compound	symmetry	functional	unit cell volume [Å³]	number of atoms in the cell	volume per atom [Å³]
Rb2AgNbO4	I-42m	SevenNet-0+D3(BJ) (machine-learned potential)	336.4	16	21.02